{"compound": "La5Sn3O", "space_group": "I4/mcm, #140", "method": "r²SCAN", "net spin moment with SOC [μB per formula unit]": 0.79}
{"compound": "Mn5FeCo6", "space_group": "Cmmm, #65", "method": "r²SCAN", "stiffness coefficient c44 [GPa]": 132, "stiffness coefficient c55 [GPa]": 134, "stiffness coefficient c66 [GPa]": 89.2}
{"compound": "rhombohedral alite (tricalcium silicate)", "system": "+1% uniaxial strain along [0001]", "method": "r²SCAN", "static dielectric constant ε0": 9.7}
{"compound": "CsGa3", "space_group": "I-4m2, #119", "method": "HSE06 + SOC", "intrinsic conductivity per unit relaxation time (σ/τ) at T = 300 K [×10¹⁸ per Ω m s]": 0.0013, "intrinsic conductivity per unit relaxation time (σ/τ) at T = 600 K [×10¹⁸ per Ω m s]": 0.25, "intrinsic conductivity per unit relaxation time (σ/τ) at T = 900 K [×10¹⁸ per Ω m s]": 1.7}
{"compound": "Nb4AlGeC2", "space_group": "P-6m2, #187", "system": "neutral niobium-on-germanium antisite (Nb(Ge)), 32-atom cell", "method": "r²SCAN", "D(E) averaged from about 0.4 eV below to about 0.4 eV above EF [states/eV per atom]": 0.396}
{"compound": "CsKPbF6", "space_group": "P3m1, #156", "system": "-2% biaxial strain in the (0001) plane", "method": "HSE06+BSE", "lowest direct exciton binding energy [eV]": 2.748, "E_opt (first bright exciton) [eV]": 3.464, "589 nm refractive index with excitonic contributions included": 1.654}
{"compound": "Mo5Si3 on InGaP2(110)", "method": "r²SCAN", "interfacial energy γ [J/m²]": 1.37}
{"compound": "CoRuAlGe", "space_group": "F-43m", "method": "r²SCAN", "occupation n_3d per Co atom": 8.0, "centre of gravity of the occupied Co 3d states with respect to the Fermi energy [eV]": -2.16, "occupation n_4d per Ru atom": 7.7, "centre of gravity of the occupied Ru 4d states with respect to the Fermi energy [eV]": -3.10, "occupation n_3p per Al atom": 2.1, "centre of gravity of the occupied Al 3p states with respect to the Fermi energy [eV]": -5.05}